Calculated properties

| Formula | Symmetry | Theory | Remark | Result |
|---|---|---|---|---|
| tetragonal AgCuSe2 | P42/ncm | r²SCAN | - | unit cell volume 415.8 Å³; number of formula units Z 4; volume per atom 25.99 Å³ |
| monoclinic Cr2VO5 | C2/c | r²SCAN | - | unit-cell volume 317.4 Å³; number of atoms in the cell 32 |
| trigonal Co6Ga2Se7S2 | P31m | r²SCAN | - | cell volume V 363.0 Å³; number of atoms in the cell 17; volume per atom 21.35 Å³ |
| trigonal Li2Zn2InGaP4 | P3m1 | HSE | - | volume of the conventional unit cell (10 atoms) 182.7 Å³ |
| K2Mg2TeO6 | C2/m | r²SCAN | - | unit-cell volume 303.8 Å³; number of atoms in the cell 22; volume per atom 13.81 Å³ |
| triclinic Pb5Ti5O14 | P1 | r²SCAN+U+rVV10 | - | unit cell volume (Z = 1) 314.4 Å³; volume per atom 13.10 Å³ |
| cubic CaH2 | Fm-3m | SevenNet-0 (machine-learned potential) | - | unit cell volume 158.1 Å³; number of formula units Z 4 |
| monoclinic Ba2C2Te | C2/m | MS-PBEl | - | conventional cell volume 322.3 Å³; number of atoms in the cell 10; volume per atom 32.23 Å³ |
| orthorhombic CuZr2O5 | Cmmm | r²SCAN | - | unit-cell volume (16 atoms) 231.4 Å³ |
| cubic perovskite BaMoO3 | Pm-3m | GGA-PBEsol | - | volume of the unit cell 64.45 Å³; number of atoms in the cell 5; volume per atom 12.89 Å³ |
| monoclinic Hf2Ni2SiGe3 | Pm | PET-OMat-S (machine-learned potential) | - | cell volume 125.3 Å³; number of formula units Z 1; volume per atom 15.66 Å³ |
| HfZr5C5 | Cm | r²SCAN | - | volume of the conventional unit cell 313.1 Å³; number of formula units Z 2; volume per atom 14.23 Å³ |
| cubic Y4Ge3 | I-43d | GGA-PBEsol | - | unit-cell volume (Z = 4) 667.5 Å³; volume per atom 23.84 Å³ |
| triclinic SrTiO | P-1 | r²SCAN | - | unit cell volume (Z = 26) 1353 Å³; volume per atom 17.35 Å³ |
| LaMgGa3 | I-4m2 | r²SCAN | - | volume of the unit cell (10 atoms) 211.9 Å³; volume per atom 21.19 Å³ |
| tetragonal VMoPt8 | P4/m | HSEsol | - | cell volume V 145.0 Å³; number of formula units Z 1; volume per atom 14.50 Å³ |
| tetragonal CsTa2O2 | I4/mmm | r²SCAN | - | conventional cell volume (Z = 2) 186.7 Å³ |
| tetragonal NiTi4BN4 | P4/nmm | r²SCAN | - | unit-cell volume 187.8 Å³; number of atoms in the cell 20; volume per atom 9.390 Å³ |
| cubic Pt3Al | Pm-3m | LDA | - | unit cell volume (Z = 1) 56.93 Å³ |
| orthorhombic La3Ga4 | Immm | r²SCAN | - | cell volume V (14 atoms) 368.6 Å³; volume per atom 26.33 Å³ |
| tetragonal Pt5AlGe | P4/mmm | LDA | - | unit-cell volume 105.2 Å³; number of formula units Z 1; volume per atom 15.04 Å³ |
| rhombohedral Rb2SmInI6 | R3 | r²SCAN+rVV10 | - | cell volume V (hexagonal axes) 1410 Å³; number of atoms in the cell 30 |
| kappa-Fe3AlC | Pm-3m | SevenNet-l3i5 (machine-learned potential) | - | volume of the unit cell 52.93 Å³; number of atoms in the cell 5; volume per atom 10.59 Å³ |
| rhombohedral CsTcF6 | R-3m | r²SCAN | doubtful: two programs disagree under PBEsol | volume of the unit cell (hexagonal axes) 430.2 Å³; number of formula units Z 3 |
| rhombohedral KLaTe2 | R-3m | GGA-PBE | - | unit cell volume (hexagonal axes, Z = 3) 476.3 Å³ |
| trigonal KBiS2 | P-3m1 | r²SCAN | - | volume of the conventional unit cell 110.3 Å³; number of formula units Z 1; volume per atom 27.57 Å³ |
| orthorhombic ZrPtAu2 | Pmmn | r²SCAN | - | unit-cell volume (8 atoms) 140.6 Å³; volume per atom 17.58 Å³ |
| trigonal MgZnScAlS5 | P3m1 | r²SCAN | - | cell volume V 183.3 Å³; number of formula units Z 1; volume per atom 20.37 Å³ |
| trigonal SiGe | P-3m1 | GGA-PBEsol | - | conventional cell volume 171.4 Å³; number of formula units Z 4; volume per atom 21.42 Å³ |
| rhombohedral SrCdSn2O6 | R3 | GGA-PBEsol | - | cell volume V (hexagonal axes) 415.4 Å³; number of atoms in the cell 30 |
| OsO2 | Pa-3 | HSE | - | unit cell volume 114.1 Å³; number of atoms in the cell 12 |
| orthorhombic SrAgO2 | Cmmm | GGA-PBEsol | - | volume of the unit cell 240.0 Å³; number of formula units Z 4 |